CdGaNO in Pca21; SevenNet-l3i5 (machine-learned potential); cell volume V (Z = 4): 223.2 Å³; volume per atom: 13.95 Å³
IPW in P-6m2; rev-vdW-DF2; volume of the unit cell (Z = 2): 122.2 Å³; volume per atom: 20.36 Å³
Ti5Pb in Cmmm; HSE06 hybrid DFT; volume of the conventional unit cell (Z = 2): 217.5 Å³; volume per atom: 18.12 Å³
Bi2Ge2In3 in C2/m; OFR2; conventional cell volume: 377.2 Å³; number of atoms in the cell: 14
Cd3Hg3SeTe5 in Pmm2; Stillinger-Weber (force field); volume of the conventional unit cell (12 atoms): 393.6 Å³
CaGe in Cmcm; MACE-MPA-0 (machine-learned potential); cell volume: 199.3 Å³; number of formula units Z: 4
MgOSc3 in Pm-3m; r2SCAN+rVV10; unit cell volume: 89.21 Å³; number of atoms in the cell: 5
CaZn3SSe3 in P3m1; optB88-vdW; volume of the unit cell: 203.0 Å³; number of formula units Z: 1
AlInS2 in C2/c; r2SCAN+rVV10; unit cell volume: 1567 Å³; number of formula units Z: 16
Ti2Pt in I4/mmm; HSE06 hybrid DFT; unit cell volume: 94.47 Å³; number of formula units Z: 2
AlBaIn3Te7 in Pc; r2SCAN+rVV10; unit-cell volume (24 atoms): 867.4 Å³
Ba4Ca2Al9 in R3m; r2SCAN meta-GGA; unit cell volume (hexagonal axes, 45 atoms): 1252 Å³; volume per atom: 27.82 Å³